Pt1 Rh2 Ti3 [Cmmm] / r²SCAN / calculated electronic band gap: 0.0 eV
ordered NaCl₀.₅Br₀.₅ [P4̄m2] / DD-r2SCANH / calculated electronic band gap: 7.9 eV
Ag1 In3 Sb2 Se2 [P4̄m2] / AM05 / calculated electronic band gap: 0.0 eV
Bi3 K3 Np1 Se8 [R3̄m] / r2SCAN+rVV10 / calculated electronic band gap: 1.4 eV
Mg2 Pd2 Sc1 [C2/m], uniaxial strain ε = +0.8% along [001] / HSE06 / calculated electronic band gap: 0.0 eV
C6 F4 I2 [P2₁/c], (001) biaxial strain, ε = +2% / LDA / calculated electronic band gap: 2.6 eV
Ag3 Ni1 Y4 [P4/mmm] / r²SCAN / calculated electronic band gap: 0.0 eV
PbCu2MgSe4 [I-4] / HSE06 / calculated electronic band gap: 0.0 eV
Al4Se3S [Cm] / HSE06+D3(BJ) / calculated electronic band gap: 1.8 eV
Ir6NiGa5 [Immm], (001) surface, 12.7 Å film / HSE06 / calculated electronic band gap: 0.0 eV
C1 Ge2 Si1 Sn4 [Amm2], uniaxial ε_[100] = +1.6%, ε⊥ = 0 / r²SCAN / calculated electronic band gap: 0.0 eV
AgCrTe4 [P2/m] / r2SCAN+rVV10 / calculated electronic band gap: 0.0 eV
Ba3 Sb4 Sc2 [C2/m] / HSE06 / calculated electronic band gap: 0.4 eV
C₆H₁₀NNaO₉S [P1̄] / HSE06 / calculated electronic band gap: 3.4 eV
Ba2 O6 Ru1 Ti1 [P4/mmm], P4/mmm configuration, 33% heteroatomic pairs / HSE06 / calculated electronic band gap: 0.0 eV
Ag3 Nb1 Se3 Te1 [R3m] / HSE06 / calculated electronic band gap: 2.0 eV
smithsonite (ZnCO₃) [R3̄c] / an optimally tuned hybrid with spin-orbit coupling / calculated electronic band gap: 7.3 eV
Ga1 N3 Sc2 [Pmn2₁] / r²SCAN / calculated electronic band gap: 0.5 eV
Zr3N4 [Cmcm] / r²SCAN / calculated electronic band gap: 0.2 eV; vs experiment: Zr3N4 (cubic Th3P4 type, I-43d): band gap 1.6 eV (direct; spectroscopy combined with theory, soft X-ray spectroscopy)
Cd2RuF8 [C2/m] / HSE06 / calculated electronic band gap: 2.6 eV
La1 Pd4 Sn2 [I4/mcm], (101) slab, d_slab = 14.6 Å / r2SCAN+D3(BJ)-ATM / calculated electronic band gap: 0.0 eV
Te8 Ti1 V3 [R3̄m], ↑↑↓ spin order / HSE06+D3(BJ) / calculated electronic band gap: 0.0 eV
cubic KTaO₃, [001]–[110] shear strain: +1.8% / r²SCAN / calculated electronic band gap: 2.6 eV; vs experiment: unstrained KTaO3 (perovskite, cubic, Pm-3m): band gap 3.65 eV (77 K, second of two analyses, Faraday effect)
Cs2 S2 [Immm] / HSE06 / calculated electronic band gap: 2.7 eV
Hf1 In1 Ir1 Ru1 [F4̄3m] / HSE03 / calculated electronic band gap: 0.0 eV
Pu3O5N [C2/c] / r²SCAN / calculated electronic band gap: 0.0 eV
AsTe2 [C2] / HSE06 / calculated electronic band gap: 0.6 eV
As1 Ba1 O6 V1 [P312] / HSE06 / calculated electronic band gap: 2.9 eV
Sb5 Sc6 Se1 [C2/m] / r²SCAN / calculated electronic band gap: 0.0 eV
Br6 Cd1 Ge1 [R3̄], in the unit cell of CdSiBr₆ / HSE06 / calculated electronic band gap: 1.6 eV
Cl6 K5 Tl1 [C2/m] / r2SCAN+rVV10 / calculated electronic band gap: 4.9 eV
Al2 Ga1 In1 N4 [R3m], (0001) plane strained biaxially by -3.6%, remaining dimensions unchanged / HSE06 / calculated electronic band gap: 2.2 eV